At the r2SCAN level, Mg2PtGe (No. 194) shows a real part of the dielectric function at 633 nm of 4.5 and an imaginary permittivity ε″ at 633 nm of 21.

At the r2SCAN level, BaLa5In6 (P2/m) shows a real part of the dielectric function at 633 nm of -3.8 and an imaginary permittivity ε″ at 633 nm of 24.

According to r2SCAN, Fe2CrGe (No. 216) has a real part of the dielectric function at 633 nm of 1.2 and an imaginary permittivity ε″ at 633 nm of 23.

According to r2SCAN+rVV10, Sn5TeSe5 (C2/m) has a real part of the dielectric function at 633 nm of 19 and an imaginary permittivity ε″ at 633 nm of 24.

According to r2SCAN, Y4CuAg3 (No. 123) has a real part of the dielectric function at 633 nm of -3.7 and an imaginary permittivity ε″ at 633 nm of 6.2.

According to r2SCAN, Pt5GeSb (No. 123) has a real part of the dielectric function at 633 nm of 6.0 and an imaginary permittivity ε″ at 633 nm of 35.

At the r2SCAN level, Pd12Sn3Sb (No. 123) shows a real part of the dielectric function at 633 nm of -8.7 and an imaginary permittivity ε″ at 633 nm of 34.

At the r2SCAN level, TaNbS (No. 129) shows a real part of the dielectric function at 633 nm of -3.1 and an imaginary permittivity ε″ at 633 nm of 17.

According to r2SCAN, Pd8Al2Se (No. 123) has a real part of the dielectric function at 633 nm of -11 and an imaginary permittivity ε″ at 633 nm of 24.

According to r2SCAN+rVV10, EuMnBi2 (No. 139) has a real part of the dielectric function at 633 nm of 4.7 and an imaginary permittivity ε″ at 633 nm of 11.

According to r2SCAN, PdIn6 (No. 123) has a real part of the dielectric function at 633 nm of -33 and an imaginary permittivity ε″ at 633 nm of 16.

At the r2SCAN level, CaYNi8C2 (No. 191) shows a real part of the dielectric function at 633 nm of -2.0 and an imaginary permittivity ε″ at 633 nm of 22.

At the r2SCAN level, CaLaAl (No. 194) shows a real part of the dielectric function at 633 nm of -2.1 and an imaginary permittivity ε″ at 633 nm of 21.

According to r2SCAN, TiNb2V2B6 (Cmmm) has a real part of the dielectric function at 633 nm of 1.4 and an imaginary permittivity ε″ at 633 nm of 19.

At the r2SCAN level, Hf2PdCu3Al2 (P3m1) shows a real part of the dielectric function at 633 nm of 6.5 and an imaginary permittivity ε″ at 633 nm of 19.

At the r2SCAN level, Y3Mg3CuZnAl (No. 174) shows a real part of the dielectric function at 633 nm of -12 and an imaginary permittivity ε″ at 633 nm of 21.